shandite-type Ni₃Sn₂S₂
functional: PBEsol+SOC
superconducting gap Δ: 0.030 meV
superconducting London penetration depth: 76 nm
coherence length: 1700 nm
γ (with electron-phonon mass enhancement): 11 mJ/(K² mol of formula units)
N(EF) for both spins: 0.47 per eV per atom
ωp: 3.1 eV

In₂Te in #164
functional: r2SCAN
superconducting gap Δ: 0.14 meV
superconducting London penetration depth: 55 nm
coherence length: 900 nm
γ (with electron-phonon mass enhancement): 3.2 mJ/(K² mol of formula units)
N(EF) for both spins: 0.29 per eV per atom
ωp: 4.5 eV

NbPt2 in Immm
functional: r2SCAN
superconducting gap Δ: 0.071 meV
superconducting London penetration depth: 37 nm
coherence length: 1400 nm
γ (with electron-phonon mass enhancement): 5.3 mJ/(K² mol of formula units)
N(EF) for both spins: 0.53 per eV per atom
ωp: 6.4 eV

Nb6RuIn in Pm-3
functional: r2SCAN
superconducting gap Δ: 0.59 meV
relative spread of SC gap values: 39 %
superconducting London penetration depth: 72 nm
coherence length: 72 nm
γ (with electron-phonon mass enhancement): 23 mJ/(K² mol of formula units)
N(EF) for both spins: 0.76 per eV per atom